{"compound": "InCo6Sc12", "space_group": "Im-3", "method": "DFT (r2SCAN)", "plasma frequency [eV]": 1.34, "rms Fermi velocity [×10⁵ m/s]": 1.43, "resistivity times mean free path [×10⁻¹⁶ Ω m²]": 42.9, "spin polarisation of current [%]": -54}
{"compound": "RhTiHf2", "space_group": "P4/mmm", "method": "DFT (r2SCAN)", "plasma frequency [eV]": 2.91, "rms Fermi velocity [×10⁵ m/s]": 3.84, "resistivity times mean free path [×10⁻¹⁶ Ω m²]": 23.3, "lowest plasma frequency [eV]": 2.22, "highest plasma frequency [eV]": 3.19, "resistivity times mean free path along best axis [×10⁻¹⁶ Ω m²]": 19.6}
{"compound": "SnTe2", "space_group": "P21/m", "method": "r2SCAN+rVV10", "plasma frequency [eV]": 2.19, "rms Fermi velocity [×10⁵ m/s]": 5.40, "resistivity times mean free path [×10⁻¹⁶ Ω m²]": 61.9, "lowest plasma frequency [eV]": 0.83, "highest plasma frequency [eV]": 3.00, "resistivity times mean free path along best axis [×10⁻¹⁶ Ω m²]": 34.6}
{"compound": "Zr2NiPt", "space_group": "Amm2", "method": "DFT (r2SCAN)", "plasma frequency [eV]": 3.75, "rms Fermi velocity [×10⁵ m/s]": 4.62, "resistivity times mean free path [×10⁻¹⁶ Ω m²]": 16.9, "lowest plasma frequency [eV]": 3.35, "highest plasma frequency [eV]": 4.35, "resistivity times mean free path along best axis [×10⁻¹⁶ Ω m²]": 12.4}
{"compound": "Am2FrCl8", "space_group": "C2/m", "method": "r2SCAN+rVV10", "plasma frequency [eV]": 0.50, "rms Fermi velocity [×10⁵ m/s]": 0.66, "resistivity times mean free path [×10⁻¹⁶ Ω m²]": 142, "lowest plasma frequency [eV]": 0.42, "highest plasma frequency [eV]": 0.54, "resistivity times mean free path along best axis [×10⁻¹⁶ Ω m²]": 121}
{"compound": "SnScO2", "space_group": "R-3m", "method": "DFT (r2SCAN)", "plasma frequency [eV]": 6.00, "rms Fermi velocity [×10⁵ m/s]": 13.9, "resistivity times mean free path [×10⁻¹⁶ Ω m²]": 19.0, "lowest plasma frequency [eV]": 1.08, "highest plasma frequency [eV]": 7.30, "resistivity times mean free path along best axis [×10⁻¹⁶ Ω m²]": 12.8}
{"compound": "Sn2Au3La", "space_group": "Immm", "method": "DFT (r2SCAN)", "plasma frequency [eV]": 3.57, "rms Fermi velocity [×10⁵ m/s]": 5.98, "resistivity times mean free path [×10⁻¹⁶ Ω m²]": 24.7, "lowest plasma frequency [eV]": 2.74, "highest plasma frequency [eV]": 4.48, "resistivity times mean free path along best axis [×10⁻¹⁶ Ω m²]": 16.0}
{"compound": "Sn3La5", "space_group": "P6_3/mcm", "method": "DFT (r2SCAN)", "plasma frequency [eV]": 1.62, "rms Fermi velocity [×10⁵ m/s]": 2.52, "resistivity times mean free path [×10⁻¹⁶ Ω m²]": 51.0, "lowest plasma frequency [eV]": 1.04, "highest plasma frequency [eV]": 2.38, "resistivity times mean free path along best axis [×10⁻¹⁶ Ω m²]": 24.3}
{"compound": "ZnRhTiMg", "space_group": "F-43m", "method": "DFT (r2SCAN)", "plasma frequency [eV]": 4.17, "rms Fermi velocity [×10⁵ m/s]": 3.78, "resistivity times mean free path [×10⁻¹⁶ Ω m²]": 10.8}
{"compound": "FeMnSb", "space_group": "F-43m", "method": "DFT (r2SCAN)", "plasma frequency [eV]": 4.09, "rms Fermi velocity [×10⁵ m/s]": 5.27, "resistivity times mean free path [×10⁻¹⁶ Ω m²]": 15.9, "spin polarisation of current [%]": 100}
{"compound": "Sn4Ni2La3", "space_group": "C2/m", "method": "DFT (r2SCAN)", "plasma frequency [eV]": 2.25, "rms Fermi velocity [×10⁵ m/s]": 3.02, "resistivity times mean free path [×10⁻¹⁶ Ω m²]": 31.1, "lowest plasma frequency [eV]": 1.59, "highest plasma frequency [eV]": 2.85, "resistivity times mean free path along best axis [×10⁻¹⁶ Ω m²]": 19.6}
{"compound": "Mo2CuGa5", "space_group": "P-4m2", "method": "DFT (r2SCAN)", "plasma frequency [eV]": 1.11, "rms Fermi velocity [×10⁵ m/s]": 2.25, "resistivity times mean free path [×10⁻¹⁶ Ω m²]": 117, "lowest plasma frequency [eV]": 0.68, "highest plasma frequency [eV]": 1.66, "resistivity times mean free path along best axis [×10⁻¹⁶ Ω m²]": 58.8}